Computed values

At the mBEEF level, AlInSiS in Cc shows a unit cell volume of 389.1 Å³ and a number of atoms in the cell of 16.
At the r2SCAN+SOC level, HfTa5N6 in P-6m2 shows a unit cell volume (Z = 1) of 128.7 Å³.
At the DFT-r2SCAN level, CsBiAlF7 in P3 shows a volume of the unit cell (10 atoms) of 180.1 Å³ and a volume per atom of 18.01 Å³.
According to r2SCAN+rVV10, HoGaBr6 in P-1 has a cell volume (Z = 2) of 517.6 Å³.
According to rev-vdW-DF2, 1T-platinum ditelluride has a unit cell volume (Z = 1) of 75.26 Å³.
According to DFT-PBE, high-temperature tetragonal niobium oxyphosphate has a volume of the unit cell (14 atoms) of 177.4 Å³.
According to rVV10, Ta4Se3S5 in R3m has a cell volume (hexagonal axes, 36 atoms) of 772.6 Å³.
At the DFT-PBEsol level, LiAgBi2O6 in R3 shows a volume of the unit cell (hexagonal axes) of 407.6 Å³ and a number of formula units Z of 3.
At the DFT-r2SCAN level, ScHfAu4 in C2/m shows a unit-cell volume of 219.6 Å³ and a number of formula units Z of 2.
At the EAM (force field) level, Ag5Cu2 in C2/m shows a volume of the unit cell of 218.7 Å³ and a number of atoms in the cell of 14.
At the DFT-r2SCAN level, Ta2Pt3 in I4/mmm shows a volume of the unit cell (Z = 2) of 165.0 Å³ and a volume per atom of 16.50 Å³.
According to PET-OMat-S (machine-learned potential), Nb4W5 in C2/m has a cell volume (Z = 2) of 306.3 Å³.